Q: What does DFT (r2SCAN) give for La₃CuGeS₇ (space group P6₃)?
A: The mean force-constant self-term for La is 114 N/m, the mean force-constant self-term for Cu is 98 N/m, the mean force-constant self-term for Ge is 266 N/m and the mean force-constant self-term for S is 120 N/m.

Q: What does DFT (r2SCAN) give for Sr3Al3Ge2SbO14 (space group P321)?
A: The mean force-constant self-term for Sr is 109 N/m, the mean force-constant self-term for Al is 411 N/m, the mean force-constant self-term for Ge is 626 N/m, the mean force-constant self-term for Sb is 633 N/m and the mean force-constant self-term for O is 263 N/m.

Q: What does DFT (r2SCAN) give for Nd₄Si₃S₁₂ (space group R3c)?
A: The mean force-constant self-term for Nd is 114 N/m, the mean force-constant self-term for Si is 304 N/m and the mean force-constant self-term for S is 144 N/m.

Task: estimate the r2SCAN+rVV10 result for NpOCl₄ (space group I4/m).
Answer: mean force-constant self-term for Np 487 N/m, mean force-constant self-term for O 124 N/m and mean force-constant self-term for Cl 80 N/m